Simulation summary

## TaSeO5 (P1)
r²SCAN results
shear modulus: 20.6 GPa
Young's modulus: 52.3 GPa
Poisson ratio: 0.27
density: 5.21 g/cm³
hydrostatic bulk modulus: 31.5 GPa
universal anisotropy index: 11

## La3B2N3 (P2/m)
r²SCAN results
shear modulus: 68.6 GPa
Young's modulus: 170 GPa
Poisson ratio: 0.24
density: 6.31 g/cm³
hydrostatic bulk modulus: 105 GPa
universal anisotropy index: 0.76

## ScC (Pnma)
r²SCAN results
shear modulus: 103 GPa
Young's modulus: 254 GPa
Poisson ratio: 0.24
density: 3.81 g/cm³
hydrostatic bulk modulus: 161 GPa
universal anisotropy index: 0.12
experimental value: ScC (hexagonal): density = 3.577 g/cm³ (X-ray)

## Mn2VGa (Fm-3m)
r²SCAN results
shear modulus: 67 GPa
Young's modulus: 166 GPa

## CaCu2ZnSi (Imm2)
r²SCAN results
shear modulus: 31.1 GPa
Young's modulus: 83.0 GPa
Poisson ratio: 0.34
density: 5.16 g/cm³
hydrostatic bulk modulus: 84.3 GPa
universal anisotropy index: 1.0

## Sc2Te3 (P-31c)
r2SCAN+rVV10 results
shear modulus: 28.2 GPa
Young's modulus: 69.2 GPa
Poisson ratio: 0.23
density: 5.24 g/cm³
hydrostatic bulk modulus: 42.0 GPa
universal anisotropy index: 0.05
experimental value: Sc2Te3 (phase not stated): density = 5.29 g/cm³

## MgGeTeO6 (P-31c)
r²SCAN results
shear modulus: 79.1 GPa
Young's modulus: 199 GPa
Poisson ratio: 0.26
density: 5.47 g/cm³
hydrostatic bulk modulus: 128 GPa
universal anisotropy index: 0.62

## BiMg2ScO6 (R3)
r²SCAN results
shear modulus: 85.6 GPa
Young's modulus: 216 GPa
Poisson ratio: 0.26
density: 5.74 g/cm³
hydrostatic bulk modulus: 152 GPa
universal anisotropy index: 0.03

## SrTh2ON2 (I4/mmm)
r²SCAN results
shear modulus: 80 GPa
Young's modulus: 203 GPa

## NbNiPd (Cmcm)
r²SCAN results
shear modulus: 76.3 GPa
Young's modulus: 204 GPa
Poisson ratio: 0.34
density: 10.1 g/cm³
hydrostatic bulk modulus: 213 GPa
universal anisotropy index: 0.24

## beta-YF3
r²SCAN results
shear modulus: 56 GPa
Young's modulus: 145 GPa

## EuZn13 (Fm-3c)
r²SCAN results
shear modulus: 57.7 GPa
Young's modulus: 142 GPa
Poisson ratio: 0.23
density: 7.62 g/cm³
hydrostatic bulk modulus: 87.6 GPa
universal anisotropy index: 0.15

## C12H32N2O20P4Sn6 (P-1)
r2SCAN+rVV10 results
shear modulus: 13.5 GPa
Young's modulus: 34.4 GPa
Poisson ratio: 0.27
density: 2.90 g/cm³
hydrostatic bulk modulus: 23.1 GPa
universal anisotropy index: 1.6

## TlOsO3 (R-3)
r2SCAN+rVV10 results
shear modulus: 24 GPa
Young's modulus: 61 GPa

## ScIrTe (F-43m)
r²SCAN results
shear modulus: 61.4 GPa
Young's modulus: 160 GPa
Poisson ratio: 0.30
density: 9.68 g/cm³
hydrostatic bulk modulus: 133 GPa
universal anisotropy index: 0.01

## Y12PdBi6Se5 (C2/m)
r²SCAN results
shear modulus: 37 GPa
Young's modulus: 93 GPa

## SrLa4Se5 (I4/mmm)
r2SCAN+rVV10 results
shear modulus: 34.7 GPa
Young's modulus: 89.3 GPa
Poisson ratio: 0.29
density: 6.07 g/cm³
hydrostatic bulk modulus: 69.2 GPa
universal anisotropy index: 2.6